Calculated properties

HSE06 gives neodymium disilicate (space group #2) (remark: 4f moments left out) a net magnetization of 0.00 μB/atom. r2SCAN+rVV10 predicts that K7O2Cl3 (space group I4/mmm) has a net magnetization of 0.00 μB/atom. r2SCAN gives Y<sub>2</sub>NiSn<sub>2</sub> (space group #12) a net magnetization of 0.11 μB/atom. r2SCAN predicts that AcCdIn<sub>2</sub> (space group #62) has a net magnetization of 0.00 μB/atom.